According to r2SCAN meta-GGA, LuSc$_{22}$MoSe$_{24}$S$_{24}$ (P1) has a unit cell volume (Z = 1) of 1550 Å³. At the r²SCAN+rVV10 level, Sn$_2$PBr (R$\bar{3}$m) shows a cell volume V (hexagonal axes, 12 atoms) of 323.3 Å³ and a volume per atom of 26.94 Å³. At the DFT (PBEsol) level, ScNiC$_2$ (P4/nmm) shows a volume of the unit cell of 79.72 Å³, a number of atoms in the cell of 8 and a volume per atom of 9.965 Å³. At the SevenNet-0 (machine-learned potential) level, Sr$_5$Sb$_2$OTe (P4/mmm) shows a cell volume (9 atoms) of 295.9 Å³ and a volume per atom of 32.87 Å³. According to HISS, TaPt6Sn (P4/mmm) has a cell volume (8 atoms) of 125.9 Å³ and a volume per atom of 15.74 Å³. At the HSEsol level, FeB-type lanthanum monosilicide shows a conventional cell volume (8 atoms) of 200.4 Å³ and a volume per atom of 25.05 Å³. According to PET-MAD-S 1.6 (machine-learned potential), TiPdGe (P$\bar{6}$2m) has a cell volume (Z = 3) of 139.8 Å³ and a volume per atom of 15.54 Å³. According to GAM, In$_4$Ga$_3$Sb$_3$As$_4$ (R3m) has a cell volume (hexagonal axes) of 1320 Å³ and a number of formula units Z of 3. At the DFT (PBEsol) level, Ca$_2$RuGa$_3$ (R$\bar{3}$m) shows a cell volume V (hexagonal axes, Z = 3) of 332.7 Å³ and a volume per atom of 18.48 Å³. According to DFT (PBEsol), SnSeTe (C2) has a cell volume V of 368.8 Å³ and a number of formula units Z of 4. At the PET-OMat-S (machine-learned potential) level, ScGaAl$_2$N$_4$ (P$\bar{4}$2m) shows a unit-cell volume of 95.26 Å³ and a number of atoms in the cell of 8. According to r2SCAN meta-GGA, PaNiRh$_2$ (P4/mmm) has a unit cell volume (4 atoms) of 62.44 Å³. At the r2SCAN meta-GGA level, rock-salt magnesium telluride shows a volume of the conventional unit cell (Z = 4) of 210.0 Å³. According to r2SCAN meta-GGA, Ba10(O2)(PO4)6 (P-1) has a unit-cell volume of 688.4 Å³ and a number of atoms in the cell of 42. At the r2SCAN meta-GGA level, SrSnGe (P6$_3$/mmc) shows a unit cell volume (Z = 4) of 353.4 Å³. According to r²SCAN+rVV10, SiP (R3m) has a volume of the conventional unit cell (hexagonal axes, Z = 6) of 245.7 Å³. At the r²SCAN+rVV10 level, NaPb$_2$BiTe$_4$ (P1) shows a unit cell volume of 267.9 Å³ and a number of formula units Z of 1. According to r²SCAN+rVV10, LaTeCl (Pmmn) has a cell volume V of 223.1 Å³ and a number of formula units Z of 2. At the DFT (PBEsol) level, alpha-magnesium bismuthide (P$\bar{3}$m1) shows a volume of the conventional unit cell of 137.6 Å³, a number of atoms in the cell of 5 and a volume per atom of 27.52 Å³. According to WC, SnHg3Se4 (I-42m) has a volume of the conventional unit cell (Z = 2) of 501.6 Å³. According to rigid-ion Morse (force field), rutile germanium oxide has a unit cell volume (6 atoms) of 56.42 Å³. At the r²SCAN+U+rVV10 level, KV2I6 (C2/m) shows a cell volume V (18 atoms) of 685.6 Å³ and a volume per atom of 38.09 Å³. According to r²SCAN-L, LaTiN2 (R-3m) has a cell volume V (hexagonal axes) of 156.2 Å³, a number of formula units Z of 3 and a volume per atom of 13.01 Å³. At the r2SCAN meta-GGA level, TiFePtZn (F-43m) shows a cell volume V of 223.7 Å³, a number of formula units Z of 4 and a volume per atom of 13.98 Å³.